HSE06 with spin-orbit coupling predicts that monoclinic Pb₅Sr₃TeBr₁₄ (Cm, No. 8) has a Rashba spin-orbit coupling parameter at the top of the valence band in HSE06 of 1.04 eV Å, an overall uniaxial spin fraction at the conduction band minimum in HSE06 of 64 %, a HSE06+SOC band gap indirectness (E_dir − Eg) of 0.04 eV, an overall single-axis fraction of the VBM spin texture (HSE06) of 94 % and a ΔE_valley (VBM, HSE06) of 0.000 meV.
HSE06 with spin-orbit coupling gives monoclinic Bi₃KO₄I₂ (Cm, No. 8) a Rashba spin-orbit coupling parameter at the top of the valence band in HSE06 of 0.28 eV Å, an overall uniaxial spin fraction at the conduction band minimum in HSE06 of 56 %, a HSE06+SOC band gap indirectness (E_dir − Eg) of 0.03 eV, an overall single-axis fraction of the VBM spin texture (HSE06) of 95 % and a ΔE_valley (VBM, HSE06) of 0.000 meV.